DFT results

1. Ba-Mg-Pd compound Ba2MgPd in R3m: PBEsol orientationally averaged ρλ figure of merit 33.75 10⁻¹⁶ Ω m², product of resistivity and electron mean free path in the ab plane 31.06 10⁻¹⁶ Ω m², (ρλ)_c 40.84 10⁻¹⁶ Ω m², Hill-averaged Poisson ratio 0.364, aggregate compressional wave velocity VP 2.312 km s⁻¹, polycrystalline transverse sound velocity 1.069 km s⁻¹
2. Ni-Ag-Cu compound NiAgCu2 in P4mm: PBEsol orientationally averaged ρλ figure of merit 8.674 10⁻¹⁶ Ω m², product of resistivity and electron mean free path in the ab plane 8.273 10⁻¹⁶ Ω m², (ρλ)_c 9.604 10⁻¹⁶ Ω m², Hill-averaged Poisson ratio 0.371, aggregate compressional wave velocity VP 4.785 km s⁻¹, polycrystalline transverse sound velocity 2.167 km s⁻¹